## Ga2InCo4Ru [I4/mmm]
DFT-PBEsol results
unit-cell volume: 394.6 Å³
number of formula units Z: 4

## Ta6CN5 [Amm2]
DFT-r2SCAN results
unit cell volume: 276.7 Å³
number of formula units Z: 2
volume per atom: 11.53 Å³

## VMg30BiO32 [P4/mmm]
r²SCAN+U results
unit-cell volume: 620.8 Å³
number of atoms in the cell: 64

## MoCoNiCu [I-4m2]
PET-MAD-S 1.6 (machine-learned potential) results
volume of the conventional unit cell: 94.21 Å³
number of formula units Z: 2

## wurtzite CdSe [P63mc]
PET-MAD-S 1.6 (machine-learned potential) results
cell volume V (4 atoms): 115.4 Å³

## PtAuAs2 [P-3m1]
DFT-PBEsol results
unit cell volume (4 atoms): 75.48 Å³

## Be2Pd3U [P6/mmm]
DFT-PBE results
unit cell volume: 89.88 Å³
number of atoms in the cell: 6
volume per atom: 14.98 Å³

## SbBrCl8 [C2]
r²SCAN+D4 results
conventional cell volume: 589.2 Å³
number of formula units Z: 2

## AgNi4 [C2/m]
SevenNet-0 (machine-learned potential) results
unit cell volume: 122.1 Å³
number of atoms in the cell: 10

## Cu2ScLiO4 [P4/mmm]
DFT-PBE results
volume of the conventional unit cell: 84.26 Å³
number of atoms in the cell: 8
volume per atom: 10.53 Å³

## ordered Cs0.5Rb0.5SrAs [P4mm]
PBEsol+D3 results
unit cell volume: 230.0 Å³
number of atoms in the cell: 6
volume per atom: 38.33 Å³

## Zn2Hg2SeSTe2 [P3m1]
Stillinger-Weber (force field) results
unit-cell volume: 219.1 Å³
number of formula units Z: 1